Simulation summary

Within r2SCAN, LaCoAl [Pbcm] is found to have a mean Bader charge (La) of 1.10 e, a mean Bader charge (Co) of -1.83 e and a mean Bader charge (Al) of 0.73 e. Within r2SCAN, trigonal Ca2Ag4In3 [P-3m1, #164] is found to have a mean Bader charge (Ca) of 1.36 e, a mean Bader charge (Ag) of -0.60 e and a mean Bader charge (In) of -0.11 e.